PBE0 run on hafnium orthosilicate (HfSiO4) (I4_1/amd), defect pair of Ti replacing Hf and a vacant Hf site (remark: the host may rearrange around Ti_Hf–v_Hf(+2); the host may rearrange around Ti_Hf–v_Hf(+1)) finished: trap level E_t − E_v (2+/+) = 1.13 eV
HSE06 run on α-aluminum oxide, defect pair of C replacing Al and Ga replacing Al (remark: C_Al–Ga_Al(-1) has rearranged away from the named sites) finished: trap level E_t − E_v (+/−) = 4.77 eV, trap depth E_c − E_t (+/−) = 3.33 eV